Calculated properties

## Hf2ZrB6 (P6/mmm, No. 191)
r2SCAN results
unit-cell volume (9 atoms): 90.09 Å³
volume per atom: 10.01 Å³

## alpha-Sn
r2SCAN results
unit cell volume (8 atoms): 282.5 Å³

## Ba2NiCdC6 (Fm-3m, No. 225)
PBEsol results
unit cell volume: 608.3 Å³
number of formula units Z: 4
volume per atom: 15.21 Å³

## FeCoNi2 (Pmmm)
PBEsol results
volume of the unit cell (Z = 1): 42.33 Å³